DFT results

With r²SCAN, we obtain for CaGa2PtRh(100) (P4/nmm) (8.5 Å film) a work function Φ of 4.07 eV. Calculations on Ca2NiPd2(131) (Cmce) (no spin) with r²SCAN yield a work function Φ of 3.27 eV. With r²SCAN, we obtain for the (100) surface of BaRuIrGe2 (I-4m2) (17.1 Å film) a work function Φ of 3.76 eV. Calculations on β-Mn-type Al2CMo3(310) with r²SCAN yield a work function Φ of 4.36 eV. With r²SCAN, we obtain for the (112) surface of HfZrSb (I4/mmm) a work function Φ of 3.88 eV. Calculations on Ag5HfMg4(101) (P4/mmm) (12.5 Å film) with r2SCAN+SOC yield a work function Φ of 3.85 eV. With r2SCAN+SOC, we obtain for Fr2H2Pt(100) (I4/mmm) (6.6 Å film) a work function Φ of 2.36 eV. With r²SCAN, we obtain for Ag3Ga8Y3(011) (Immm) (outermost layer half a plane of Ga, subsurface Ga and YAg) a work function Φ of 4.11 eV. Calculations on a (101)-cut slab of OSc2 (about 12 Å thick) with MS-B86bl yield a work function Φ of 2.91 eV. With r²SCAN, we obtain for the (10-110) surface of Zr5CN4 (R-3m) (ending in Zr5CN4 over Zr5CN4) a work function Φ of 2.34 eV. With r²SCAN, we obtain for Al2GaNi4(001) (I4/mmm) (no spin) a work function Φ of 4.17 eV. Calculations on the (110) surface of TiRhCu (I4mm) (4.4 Å film) with HSE06 yield a work function Φ of 4.42 eV. Calculations on Hf2InNb(111) (Fm-3m) with r²SCAN yield a work function Φ of 3.92 eV. Calculations on CoHfSi(100) (Pnma) (outermost layer 2 Hf, subsurface Co) with r²SCAN yield a work function Φ of 3.61 eV. Calculations on Ag2La2O5(100) (C2/m) (12.3 Å film) with HSE06 (remark: doubtful) yield a work function Φ of 4.84 eV. With r²SCAN, we obtain for CrRhTi2(221) (Fm-3m) a work function Φ of 3.80 eV. Calculations on CmPd3(111) (Pm-3m) (7.1 Å film) with r²SCAN (remark: not the ground state) yield a work function Φ of 3.98 eV. Calculations on C3Eu4I3LiN6(11-21) (P63/mmc) (outermost layer N, subsurface Eu2I) with r²SCAN yield a work function Φ of 2.43 eV. Calculations on the (010) surface of Ti4CoAl3 (Cm) (7.5 Å film) with PBEsol yield a work function Φ of 3.73 eV. With HISS, we obtain for In3Sn(111) (Pm-3m) (10.8 Å film) a work function Φ of 3.83 eV. With PBEsol, we obtain for BCaNPd(100) (P4/nmm) (9.3 Å film) a work function Φ of 3.15 eV. With r²SCAN, we obtain for the (0001) surface of CaNi2Si (P63/mmc) (ending in Ni over Si) a work function Φ of 4.97 eV. With r²SCAN, we obtain for B2CrNb2(100) (P4/mbm) (outermost layer B, subsurface Nb) a work function Φ of 4.05 eV. With r²SCAN, we obtain for BaCoMnO5Y(010) (Pm) (outermost layer CoMnO3, subsurface BaYO2) a work function Φ of 4.70 eV. With r²SCAN, we obtain for AgMg2Sr(010) (Cmcm) (outermost layer Sr, subsurface 2 Mg) a work function Φ of 2.54 eV. With r²SCAN, we obtain for C2Hf3Pt(010) (Cmcm) a work function Φ of 4.31 eV. Calculations on GaInLaY(110) (P4mm) (5.2 Å film) with r²SCAN yield a work function Φ of 3.03 eV. With HSE06, we obtain for a (10-10) film of Nb2IrAl3 (about 9 Å thick (on the ordered crystal's own axes), with Cu for the outermost Al) a work function Φ of 4.10 eV. With r²SCAN, we obtain for FeTa4W3(010) (Pmmm) (outermost layer Ta2W2, subsurface Ta2WFe) a work function Φ of 4.89 eV. With r²SCAN, we obtain for Au2PdY(010) (Pmmn) (outermost layer 2 Au, subsurface YPd) a work function Φ of 4.97 eV. With r²SCAN, we obtain for NiSbTe(010) (Pmn21) (outermost layer Ni, subsurface Te) a work function Φ of 4.61 eV. With r2SCAN+rVV10, we obtain for FeMnSnTa(110) (F-43m) (6.4 Å film) a work function Φ of 4.67 eV.